Simulation summary

crystal	space group	case	theory	result
Ta₂S₅	No. 12	-	rev-vdW-DF2	E_form -0.94 eV per atom
La₂NiSb₂	No. 194	-	r2SCAN+rVV10	solar absorptance at zero transmittance 57 %; fraction of daylight transmitted by a 10-nm-thick film 37 %; width of the hyperbolic region 0.00 eV; average imaginary part of the interband relative permittivity (800–2500 nm) 15
Ga₅AlAs₃Sb₃	No. 6	neutral aluminum-on-gallium antisite (site 5 of 5), 24-atom supercell, referenced to the pure elements	MACE-MPA-0 (machine-learned potential)	energy of formation -0.13 eV
Al₂B₅N₄P₃	No. 44	-	PET-OMAD-S (machine-learned potential)	lowest optical phonon frequency at Γ (imaginary shown as negative) 66.63 cm^-1
C11H16N2O6Zn	P1	-	r2SCAN+rVV10	E_form -0.49 eV per atom
HfZrCTe	No. 187	-	DFT (r2SCAN)	ε″ (interband, 0.5 eV) 41; ε″ (interband, 0.75 eV) 36; ε″ (interband, 1 eV) 29; ε″ (interband, 1.25 eV) 26; ε″ (interband, 1.5 eV) 21; ε″ (interband, 2 eV) 13
NaTaO₃(011̄8)	No. 161	-	DFT (r2SCAN)	surface energy 1.42 J m-2
PdPbS	No. 29	-	DFT (r2SCAN)	N(E) within ~0.4 eV of EF 0.259 states/eV per atom; G_VRH 34.62 GPa; Hill-averaged Young's modulus 92.24 GPa; Poisson's ratio (Voigt–Reuss–Hill average) 0.332; vL (polycrystal) 3.872 km s⁻¹; speed of sound (shear waves, polycrystal) 1.940 km s⁻¹
Mg₃ZnSe₄	No. 215	-	PBEsol+D3(BJ)	⟨ε∞⟩ 5.350; static refractive index n(0) averaged over directions 2.313; birefringence Δn (ne − no) 0.000
RbNiAsF₆	No. 143	fixed RbNiSbF₆ cell	PBEsol0	largest local magnetic moment (spin contribution) 1.759 Bohr magnetons
K₂SnCl₄·H₂O	No. 62	-	DFT (r2SCAN)	E_form -1.57 eV per atom
CuI2Cl	P21/m	-	hybrid DFT (HSE06)	calculated E_gap 1.57 eV
SiO2	C2221	-	DFT (r2SCAN)	silicon 3p occupation number per atom 0.9; Si 3p-band center vs. VBM (occupied states) -4.62 eV; oxygen 2p occupation number per atom 5.2; O 2p-band center vs. VBM (occupied states) -2.73 eV
Mg2PtGe	P21/m	-	DFT (r2SCAN)	Pt 5d contribution to N(EF) in states per eV per Pt atom 0.24; Ge 4s contribution to N(EF) in states per eV per Ge atom 0.045; Ge 4p contribution to N(EF) in states per eV per Ge atom 0.66
Mo₃Rh₄Ni	No. 35	-	OFR2	E_form -0.06 eV per atom
Y₅AuGa₂	No. 140	-	DFT (r2SCAN)	Vzz(Ga) 3.56 ×10²¹ V/m²; EFG asymmetry parameter η at the Ga site 0.67; abs(CQ) for Ga 14.7 MHz; highest Ga NQR frequency 7.89 MHz